tetragonal Ca₃YCo₈P₈ (calcium yttrium cobalt phosphide) in P4/mmm
functional: DFT (r2SCAN)
(ρλ)_max (worst transport axis): 17.1 ×10⁻¹⁶ Ω m²
transport spin polarization P_t: 32 %

orthorhombic Ho₅Pd₂In₄ intermetallic in Pbam
functional: DFT (r2SCAN)
(ρλ)_max (worst transport axis): 43.8 ×10⁻¹⁶ Ω m²

orthorhombic BaRh₅P₃ (barium rhodium phosphide) in Cmcm
functional: DFT (r2SCAN)
(ρλ)_max (worst transport axis): 39.7 ×10⁻¹⁶ Ω m²

orthorhombic Mg₃Ni₂Ge₃ (magnesium nickel germanide) in Cmcm
functional: DFT (r2SCAN)
(ρλ)_max (worst transport axis): 21.7 ×10⁻¹⁶ Ω m²

hexagonal TiFe₆Ge₆ (titanium iron germanide) in P6/mmm
functional: DFT (r2SCAN)
(ρλ)_max (worst transport axis): 213 ×10⁻¹⁶ Ω m²

tetragonal La₂Zn₂Sn intermetallic in P4/mbm
functional: DFT (r2SCAN)
(ρλ)_max (worst transport axis): 24.2 ×10⁻¹⁶ Ω m²

monoclinic Mn₂TaSe₆ (manganese tantalum selenide) in C2/m
functional: r2SCAN+rVV10
(ρλ)_max (worst transport axis): 118 ×10⁻¹⁶ Ω m²
transport spin polarization P_t: 39 %

tetragonal Y₂RuGaC (yttrium ruthenium gallium carbide) in P4/mmm
functional: DFT (r2SCAN)
(ρλ)_max (worst transport axis): 16.5 ×10⁻¹⁶ Ω m²